First-principles data

- GaAl2NAs2 (Imm2): PBEsol lowest optical phonon at the zone centre (negative if imaginary) 84.49 cm⁻¹, mean linear thermal expansion coefficient at 300 K 6.237 10⁻⁶/K, mean Grüneisen parameter at 300 K 0.872, heat capacity at constant pressure at 300 K 127.02 J/(mol K), entropy at 298.15 K 152.46 J/(mol K)